Computed values

compound & space group & theory & result \\
\hline
Pb4Te3S & Pm-3m & GGA-PBE & unit cell volume 269.1 Å³; number of atoms in the cell 8 \\
NbRe & Cmmm & GGA-PBEsol & volume of the unit cell 63.25 Å³; number of atoms in the cell 4 \\
TaFeCoAl & F-43m & r²SCAN & cell volume V 208.3 Å³; number of formula units Z 4; volume per atom 13.02 Å³ \\
NaLi$_{2}$AcP$_{2}$ & P$\bar{3}$m1 & HSE06 & volume of the conventional unit cell (Z = 1) 120.6 Å³ \\